DFT results

DyAl in Pbcm by r2SCAN meta-GGA => ρλ figure of merit along the worst transport axis 50.0 ×10⁻¹⁶ Ω m²
tetragonal ordered Hf$_{0.25}$Zr$_{0.5}$Ti$_{0.25}$ in No. 119 by r2SCAN meta-GGA => ρλ figure of merit along the worst transport axis 9.09 ×10⁻¹⁶ Ω m², charge-current spin polarization P$_{j}$ 2 %
rhombohedral Ca1 Ga1 Pd1 Sn1 in No. 160 by r2SCAN meta-GGA => ρλ figure of merit along the worst transport axis 23.0 ×10⁻¹⁶ Ω m²
Ag3Au3Ga2 in Cmcm by r2SCAN meta-GGA => ρλ figure of merit along the worst transport axis 19.3 ×10⁻¹⁶ Ω m²
orthorhombic Co1 La1 Mg1 in No. 63 by r2SCAN meta-GGA => ρλ figure of merit along the worst transport axis 56.6 ×10⁻¹⁶ Ω m²
orthorhombic Au1 Ir1 S3 Sn1 in No. 63 by r2SCAN meta-GGA => ρλ figure of merit along the worst transport axis 101 ×10⁻¹⁶ Ω m²
tetragonal Pd6 Sn1 Ta1 in No. 123 by r2SCAN meta-GGA => ρλ figure of merit along the worst transport axis 21.5 ×10⁻¹⁶ Ω m²
triclinic Nb1 Ti2 Zn2 in No. 2 by r2SCAN meta-GGA => ρλ figure of merit along the worst transport axis 22.8 ×10⁻¹⁶ Ω m²
tetragonal Ba2 Pt4 Sb3 Sn1 in No. 115 by r2SCAN meta-GGA => ρλ figure of merit along the worst transport axis 38.1 ×10⁻¹⁶ Ω m²
hexagonal Al2 Ni1 Ti6 in No. 189 by r2SCAN meta-GGA => ρλ figure of merit along the worst transport axis 44.6 ×10⁻¹⁶ Ω m²
Co2NiPdN in P4/mmm by r2SCAN meta-GGA => ρλ figure of merit along the worst transport axis 16.8 ×10⁻¹⁶ Ω m², charge-current spin polarization P$_{j}$ 9 %
hexagonal Fe1 Ga2 Hf3 Zr3 in No. 189 by r2SCAN meta-GGA => ρλ figure of merit along the worst transport axis 33.7 ×10⁻¹⁶ Ω m²